DFT results

amorphous Zr50Te50 oxide by r²SCAN+rVV10 (remark: a learned potential made the glass) -> average Born effective charge of O -2.34 e, average Born effective charge of Te 4.13 e, average Born effective charge of Zr 5.27 e
RaHI [P4/nmm] by r²SCAN+rVV10 -> formation energy per atom -1.40 eV/atom
Sc4RhAgAu2 [R-3m] by r²SCAN -> N_3d(E_F) of Sc in states/(eV·Sc atom) 0.82, N_4d(E_F) of Rh in states/(eV·Rh atom) 0.41, N_4d(E_F) of Ag in states/(eV·Ag atom) 0.066, N_5d(E_F) of Au in states/(eV·Au atom) 0.12
non-crystalline Si–O (33.3 at.% Si and 66.7 at.% O), Cd_{Si} by HSE06 (remark: this method missed its lab check; a learned potential made the glass; HSE06 spreads holes too much in silica; often inside a band) -> spread (1σ) across sites of the vertical defect level above E_v for charge 0 to -1 0.30 eV
YPS4 [I4_1/acd], for T = 600 K by r²SCAN -> lattice thermal conductivity along the a axis 0.93 W/m·K, κ_ph ∥ b 0.93 W/m·K, lattice thermal conductivity κ_l in the c direction 1.0 W/m·K
Sc2MoGe2 [P4/mbm] by r²SCAN -> Sc-site V_zz -1.16 ×10²¹ V/m², asymmetry parameter of the electric field gradient at Sc 0.11, absolute value of eQV_zz/h at the scandium nucleus 6.17 MHz, highest pure quadrupole resonance frequency of scandium 1.32 MHz, Mo-site V_zz 10.3 ×10²¹ V/m², asymmetry parameter of the electric field gradient at Mo 0.00
BaMgOS [P6_3mc] by PBEsol+D3(BJ) -> wavenumber of the lowest-lying optical phonon at the Brillouin zone centre (negative if imaginary) 57.82 cm⁻¹
Hf2FeP [P2_1/m] by r²SCAN -> 5d orbital population per Hf atom (occupied states) 3.1, occupied Hf 5d band center relative to the Fermi level -2.34 eV, 3d orbital population per Fe atom (occupied states) 6.8, occupied Fe 3d band center relative to the Fermi level -2.25 eV, 3p orbital population per P atom (occupied states) 3.8, occupied P 3p band center relative to the Fermi level -4.61 eV
SrMnF4 [I41/a] by HSE06 -> max. abs. magnetic moment per Mn atom (within atomic spheres) 4.19 μ_B
RbAgPu2S4 [Cmcm] by r²SCAN+rVV10 -> absolute difference between majority- and minority-spin VBM energies 1.37 eV, fully spin-polarised energy range at the bottom of the conduction band 0.95 eV
Mn7SiO12 [I41/acd] by r²SCAN+U -> constant-volume specific heat capacity at 298 K 0.612 J/g·K
LaRh4In [F-43m] by r²SCAN -> mean atoms-in-molecules (AIM) charge on La 1.44 e, mean atoms-in-molecules (AIM) charge on Rh -0.49 e, mean atoms-in-molecules (AIM) charge on In 0.52 e